{"formula": "Ga2 Ir1 Rh1 Y2", "sg": "#26", "xc": "r2SCAN", "mean atomic volume [Å^3/atom]": 19}
{"formula": "SiSe2", "sg": "P21/c", "case": "Mn on Si's site, site 4e at 0.34 0.15 0.72", "xc": "r2SCAN+rVV10 with HSE06 band edges", "zero-phonon line energy E_ZPL for capture of an electron by the defect with charge 0 [eV]": 1.78, "relaxation energy E_rel (electron capture, initial charge 0) [eV]": 0.33, "average vibrational quantum for electron capture by a centre of charge 0 [meV]": 33, "luminescence band maximum for radiative capture of an electron by the defect with charge 0 [eV]": 1.45}
{"formula": "Ca1 Cl6 Li2 Mg1", "sg": "#146", "xc": "r2SCAN", "shortest Li–Cl distance [angstrom]": 2.46, "shortest Mg–Cl distance [angstrom]": 2.50, "shortest Ca–Cl distance [angstrom]": 2.69}
{"formula": "t-aluminium trifluoride", "case": "chlorine on the fluorine site (Cl_F), 8j site at (0.12, 0.12, 0.09)", "xc": "r2SCAN with HSE06 band edges", "(2+/+) defect level below the bottom of the conduction band [eV]": 9.82, "(+/0) defect level above the top of the valence band [eV]": 1.85, "(+/0) defect level below the bottom of the conduction band [eV]": 8.18}
{"formula": "Co1 O5 S1", "sg": "#15", "xc": "r2SCAN+U", "largest sphere-integrated spin magnetic moment [μB]": 2.26, "energy of the lowest competing magnetic order relative to the lowest altermagnetic order [meV per magnetic atom]": -2.7}
{"formula": "LaNiN", "sg": "P42/mmc", "xc": "r2SCAN", "ΔHf [eV atom⁻¹]": -1.0}
{"formula": "Fe1 Ir1 Y1", "sg": "#74", "xc": "r2SCAN", "ΔHf [eV atom⁻¹]": -0.6}
{"formula": "BaErAgS3", "sg": "C2/m", "case": "neutral Ag vacancy, Ag-rich", "xc": "r2SCAN", "unrelaxed defect formation energy [eV]": 0.84}
{"formula": "Cu2 Ge4 Ti1 W1", "sg": "#99", "xc": "r2SCAN", "ρ [g/cm³]": 9.227, "mean nearest-neighbour distance [angstrom]": 2.541, "unit-cell edge length a [angstrom]": 3.642, "cell parameter along the c axis [angstrom]": 8.810, "mean W-site bond distance (CN = 12) [angstrom]": 2.819}
{"formula": "D022 tantalum trialuminide", "xc": "r2SCAN, intrinsic part, bands filled at 300 K", "r²SCAN intrinsic SHC for a spin current polarized along its flow direction [ħ/e S/cm]": 79, "σSH (r2SCAN) [ħ/e S/cm]": 40}
{"formula": "Mg3 Pd1", "sg": "#194", "xc": "r2SCAN", "B0 [GPa]": 64}
{"formula": "Bi2 Mg1 O6 Rh1", "sg": "#14", "xc": "r2SCAN", "ΔHf [eV atom⁻¹]": -1.5}